DFT results

Within r²SCAN, Al4Fe3 (No. 139) is found to have a unit cell volume (14 atoms) of 178.1 Å³.
Within PET-OMat-S (machine-learned potential), NbTiGe4 (No. 22) is found to have a unit cell volume (Z = 4) of 392.8 Å³.
Within GGA-PBEsol, KGaSiSeS3 (P1) is found to have a unit cell volume (Z = 1) of 186.4 Å³ and a volume per atom of 26.63 Å³.
Within r²SCAN+rVV10, Lu2CsSe6 (No. 71) is found to have a unit cell volume (Z = 2) of 498.8 Å³ and a volume per atom of 27.71 Å³.